Calculated properties

When Mg2Mo2TiZrC2 in P3m1 (2/2 superlattice) is calculated with HSE06, the calculated VBM–CBM gap is 0.00 eV.

We ran AM05 on SrPd2Sn2 in C2/m and found that its calculated VBM–CBM gap is 0.00 eV.

We ran HSE06 on VU2Tl3S6 in C2/m and found that its calculated VBM–CBM gap is 0.47 eV.

We ran HSE06 on a (11-20) film of LaAg2Zn (about 11 Å thick (on the ordered crystal's own axes)) and found that its calculated VBM–CBM gap is 0.00 eV.

We ran HSE06 on Rb2VAs2 in Ibam and found that its calculated VBM–CBM gap is 0.82 eV.

We ran evGW@r2SCAN on MgCN2 in R-3m and found that its calculated VBM–CBM gap is 7.15 eV.

When Mn3TaV2 in P4/mmm is calculated with r²SCAN, the calculated VBM–CBM gap is 0.00 eV.

When GaAuO2 in R-3m (pressurized to 20 GPa) is calculated with LDA (remark: doubtful: the gap is so narrow that the bands may be crossed or inverted), the calculated VBM–CBM gap is 0.12 eV.

We ran r²SCAN on Co2Eu3H12 in P-3m1 and found that its calculated VBM–CBM gap is 0.00 eV.

When Pt6TiLu5 in Amm2 is calculated with r²SCAN, the calculated VBM–CBM gap is 0.00 eV.

We ran r²SCAN on Nb2TiBaO8 in C2/m and found that its calculated VBM–CBM gap is 3.38 eV.

We ran HSE06+D3(BJ) on MgBrI in P63mc (pressurized to 4 GPa) and found that its calculated VBM–CBM gap is 4.27 eV.

When MnAgK2Br5 in Cmc21 is calculated with HSE06, the calculated VBM–CBM gap is 3.98 eV.

Experiment gives PtLa (Cmcm) a band gap of 0 eV (a metal, no gap). We ran HSE06 on PtLa in Cmcm and found that its calculated VBM–CBM gap is 0.00 eV.

We ran r²SCAN on AlGa2Ca in Cmcm and found that its calculated VBM–CBM gap is 0.00 eV.

When SnSrSe2 in Cm is calculated with r2SCAN0, the calculated VBM–CBM gap is 1.61 eV.

We ran HSE12 on HgSn2Pb3S6 in C2/m (at the lattice parameters of Pb3Sn2HgSe6) and found that its calculated VBM–CBM gap is 1.27 eV.

We ran HSE06 on MoTa2Te6 in C2/m and found that its calculated VBM–CBM gap is 0.00 eV.

When the (001) surface plane of Ni2Mn in I41/amd (21.5 Å thick film) is calculated with PBEsol, the calculated VBM–CBM gap is 0.00 eV.

When Zn2MgSe3 in I-4m2 (-1% (001) biaxial strain) is calculated with HSE06, the calculated VBM–CBM gap is 2.77 eV.

We ran HSE06+D3 on ferberite (WFeO4) (remark: D3 may have made this false) and found that its calculated VBM–CBM gap is 2.26 eV.

When Ag2ClI in P3m1 is calculated with LDA, the calculated VBM–CBM gap is 0.59 eV.

When V7Ta in I4/mmm (strained +4.5% in shear between [001] and [100]) is calculated with HSE06, the calculated VBM–CBM gap is 0.00 eV.

When In15AgLa16O48 in P-1 is calculated with r2SCANh, the calculated VBM–CBM gap is 1.47 eV.